First-principles data

1. MgHf2C (space group R3m): HISS volume of the unit cell (hexagonal axes, Z = 3) 219.1 Å³
2. Cd5SSe2Te2 (space group R3m): r2SCAN volume of the unit cell (hexagonal axes) 917.0 Å³, number of formula units Z 3
3. ScCu3In2O6 (space group C2/m): SevenNet-0 (machine-learned potential) volume of the unit cell (Z = 2) 333.1 Å³
4. FeCo6Ni (space group Fm-3m): r2SCAN volume of the unit cell (32 atoms) 348.8 Å³, volume per atom 10.90 Å³
5. CuHfSnS4 (space group Imma): r2SCAN volume of the unit cell 587.2 Å³, number of formula units Z 4, volume per atom 20.97 Å³
6. Ge2TeSe (space group R3m): CHGNet 0.3.0 (machine-learned potential) volume of the unit cell (hexagonal axes) 616.2 Å³, number of formula units Z 6
7. Pd5AgSe (space group P4/mmm): r2SCAN volume of the unit cell 113.4 Å³, number of atoms in the cell 7
8. GaSb: PBE volume of the unit cell 240.0 Å³, number of formula units Z 4
9. C28H28O2P2 (space group P-1): r2SCAN+rVV10 volume of the unit cell (60 atoms) 554.4 Å³, volume per atom 9.240 Å³
10. YIn2AlN4 (space group C2/m): r2SCAN volume of the unit cell 194.5 Å³, number of formula units Z 2
11. SbSe2 (space group C2/m): r2SCAN+D3(BJ) volume of the unit cell 657.8 Å³, number of formula units Z 8
12. NbMoRu2Co2 (space group Cm): PBEsol volume of the unit cell 315.4 Å³, number of atoms in the cell 24, volume per atom 13.14 Å³
13. Mg2STe (space group P3m1): PBEsol volume of the unit cell (4 atoms) 110.0 Å³, volume per atom 27.50 Å³
14. MoMn (space group Cmmm): MACE-MPA-0 (machine-learned potential) volume of the unit cell 54.99 Å³, number of formula units Z 2
15. MoSeTe (space group P63mc): PBE+D3(BJ) volume of the unit cell 130.8 Å³, number of formula units Z 2
16. orthorhombic WTe2: PBE+D3(BJ) volume of the unit cell (12 atoms) 296.6 Å³
17. Al5P3As2 (space group I-4m2): GFN1-xTB (tight binding) volume of the unit cell 429.2 Å³, number of atoms in the cell 20
18. MgCdZn2O4 (space group P3m1): MACE-MPA-0 (machine-learned potential) volume of the unit cell 107.3 Å³, number of atoms in the cell 8
19. Li2Mn2GeO5 (space group Imm2): r2SCAN volume of the unit cell 228.0 Å³, number of atoms in the cell 20, volume per atom 11.40 Å³
20. CaBiAsO6 (space group P312): HSE06 volume of the unit cell (Z = 1) 118.1 Å³
21. Sc4PbTe3 (space group Pm-3m): PBEsol volume of the unit cell 198.0 Å³, number of formula units Z 1, volume per atom 24.75 Å³
22. Lu4In2O9 (space group C2/m): HSE06 volume of the unit cell 383.1 Å³, number of formula units Z 2, volume per atom 12.77 Å³
23. Lu2O3 (space group Ia-3): revPBE+D3 volume of the unit cell (80 atoms) 1123 Å³
24. SrGa2GeN4 (space group Cc): r2SCAN volume of the unit cell 2077 Å³, number of formula units Z 20